First-principles data

r²SCAN run on Nb4AlB in P4/mcc finished: average atomic basin volume of niobium from Bader analysis = 16.6 Å^3, average atomic basin volume of aluminum from Bader analysis = 15.4 Å^3, average atomic basin volume of boron from Bader analysis = 11.5 Å^3
r²SCAN+rVV10 run on Sr4SbPO in I4mm finished: bulk-to-shear modulus ratio = 1.52, longitudinal sound velocity vL = 4.57 km/s, transverse acoustic velocity = 2.70 km/s, Debye velocity = 3.00 km/s, characteristic Debye temperature Θ = 292 K, minimal lattice thermal conductivity (k_min) = 0.60 W/mK
r²SCAN+rVV10 run on Cu3AuSn4Sb4 in P-43m (remark: doubtful: it includes the strain energy of another functional's geometry) finished: AuSnSb–CuSnSb mixing energy (F-43m endmembers as reference) = 8.325 meV/atom
r²SCAN run on Nb2IrGa in Pmmm finished: volume per atom = 16.0 Å³ per atom
a dielectric-dependent hybrid + spin-orbit coupling run on β-AlIn0.25Ga0.75O3–β-Al0.25In0.25Ga1.5O3 heterointerface grown on β-Ga2O3(001) finished: CBO (β-Al0.25In0.25Ga1.5O3 − β-AlIn0.25Ga0.75O3) = -0.536 eV, theoretical bandgap of β-AlIn0.25Ga0.75O3 = 5.706 eV, theoretical bandgap of β-Al0.25In0.25Ga1.5O3 = 5.036 eV
r²SCAN run on La2Sc2Ge2O in I4/mmm finished: bulk modulus B0 = 81 GPa
r²SCAN run on WMoRu4Rh2 in Amm2, constrained to the WMoRu4Ag2 lattice finished: average nearest-neighbor distance = 2.707 angstrom, avg. NN distance at the Rh site (12 neighbors) = 2.767 angstrom
HSE06 run on (111)-oriented TiSi contact on (001)-oriented silicon, with carbon substituted for silicon at the interface, 1.12 x 10^14 cm^-2 (remark: another sort of site lies lower; an idealized interface; the same calculation in r2SCAN failed its lab check) finished: ΔE_seg (bulk Si → interface) = -1.04 eV, dopant energy at the interface relative to that in bulk TiSi = -1.62 eV, partitioning energy (bulk TiSi minus bulk Si) = 0.58 eV, dopant-induced shift of the electron Schottky barrier = -0.01 eV
r²SCAN and r²SCAN+rVV10 run on CuC3NH4I in P-1 finished: highest LO frequency of the IR-active modes = 3161 cm⁻¹
r²SCAN-L run on MoPt3Zn2 in P4/mmm finished: volume per atom = 14.9 Å³ per atom
r²SCAN+rVV10 run on CaLaBiO in P4/nmm finished: ωp = 1.22 eV, rms Fermi velocity ⟨v_F²⟩^(1/2) = 2.79 ×10⁵ m/s, ρ0 × λ = 99.7 ×10⁻¹⁶ Ω m², smallest intraband plasma frequency = 0.94 eV, largest principal plasma frequency = 1.34 eV, resistivity × MFP along the best axis = 85.2 ×10⁻¹⁶ Ω m²
r²SCAN+rVV10 run on Tl3CrPu2Se6 in C2/m finished: energy above the convex hull = 44 meV/atom, cohesive energy (E_coh) = 3.99 eV per atom, crystallographic density Dx = 8.16 g/cc, formation energy per atom including spin-orbit coupling = -1.078 eV per atom